DFT results

Q: What does r²SCAN0 give for Ca2TiPtO6 [I4/m]?
A: The cell volume is 223.5 Å³ and the number of atoms in the cell is 20.

Q: What does r²SCAN give for B2 AgMg [Pm-3m, no. 221]?
A: The cell volume is 35.93 Å³ and the number of formula units Z is 1.

Task: estimate the PBEsol result for Cu2CoSnS4 [Fmm2].
Answer: cell volume 595.8 Å³ and number of atoms in the cell 32

Task: estimate the LDA result for alpha-NaS.
Answer: cell volume 252.9 Å³ and number of atoms in the cell 12